DFT results

With HSE06, we obtain for CdAlAsTe (P3m1) a total magnetic moment per formula unit of 0.00 μB. With LDA, we obtain for Mn2Fe3Ge (P63/mmc) a total magnetic moment per formula unit of 11.24 μB.